Computed values

DFT (r2SCAN) predicts that Pt8Al21(110) surface (space group #88) (top layer Al, then Al and PtAl) has a work function φ of 4.31 eV. DFT (r2SCAN) gives Sc4Zr5(01-12) surface (space group #166) a work function φ of 3.56 eV. DFT (r2SCAN) predicts that MoRu3P2(120) surface (space group #26) has a work function φ of 4.44 eV. DFT (r2SCAN) gives a neutral vacancy on the selenium sublattice in a sheet of Hf2TaSe6 (36-atom simulation cell) (remark: doubtful) a work function φ of 4.83 eV. DFT (r2SCAN) gives Cu2HgSnTeS3(20-1) surface (space group #8) (top layer Cu2TeS, then HgS2) a work function φ of 5.52 eV. DFT (r2SCAN) predicts that YWN2(012) surface (space group #62) has a work function φ of 3.70 eV. DFT (r2SCAN) predicts that MgMo2Si2(001) surface (space group #127) (top layer a half layer of MgSi2, then 2 Mo) has a work function φ of 4.33 eV. DFT-PBEsol gives the (110) surface of TiIn (space group P4/mmm) a work function φ of 4.18 eV. DFT (r2SCAN) predicts that ErCu4Au(111) surface (space group #216) (top layer 3 Cu, then Au) has a work function φ of 4.26 eV. DFT (LDA) predicts that Y5TiN6(010) surface (space group #12) (10.1 Å thick) has a work function φ of 2.75 eV. DFT (r2SCAN) gives Rh2CdGa(110) surface (space group #123) a work function φ of 4.61 eV. r2SCAN+rVV10 gives BaCdInBi2(0001) surface (space group #166) a work function φ of 4.15 eV. DFT (r2SCAN) gives HfTi2O(110) surface (space group #65) (top layer Hf, then Ti) a work function φ of 3.29 eV. hybrid DFT (HSE06) predicts that WTiSiGe3(100) surface (space group #5) (8.4 Å thick) has a work function φ of 4.58 eV. DFT (r2SCAN) gives FeRu(10-11) surface (space group #194) a work function φ of 4.60 eV. DFT (r2SCAN) gives the (100) surface of Sc5Rh4Si10 (space group P4/mbm) (ending in Si over Rh and ScSi2) a work function φ of 4.74 eV. r2SCAN+rVV10 gives BaAuSb(10-12) surface (space group #194) (top layer AuSb, then 2 Ba) a work function φ of 3.41 eV. mBEEF predicts that HfPtGe(001) surface (space group #62) (15.3 Å thick) has a work function φ of 4.33 eV. DFT (r2SCAN) gives the (010) surface of LaPt (space group Cmcm) a work function φ of 2.49 eV. DFT (r2SCAN) gives the (10-11) surface of SrAuP (space group P63/mmc) a work function φ of 2.44 eV. DFT (r2SCAN) predicts that LaPtSn3(001) surface (space group #65) (top layer a half layer of LaSn, then PtSn2) has a work function φ of 3.62 eV. DFT (r2SCAN) predicts that CaNi5Si2(011) surface (space group #71) (top layer Ca, then Ni) has a work function φ of 2.62 eV. r2SCAN+rVV10 predicts that NbSbTe(001) surface (space group #12) has a work function φ of 4.79 eV. DFT (r2SCAN) predicts that TaAs(101) surface (space group #109) (top layer a half layer of As, then Ta) has a work function φ of 4.69 eV.